Simulation summary

BaSeO₃ (barium selenite) in Cc, no. 9 by r2SCAN -> conventional cell volume 336.8 Å³, number of formula units Z 4
Cu3PS4 in I-42m by r²SCAN+rVV10 -> conventional cell volume 271.2 Å³, number of atoms in the cell 16, volume per atom 16.95 Å³
PbSiPAs in R3m, no. 160 by LDA -> conventional cell volume (hexagonal axes) 264.8 Å³, number of formula units Z 3
Tc (technetium) in Fm3̄m, no. 225 by WC -> conventional cell volume (4 atoms) 56.62 Å³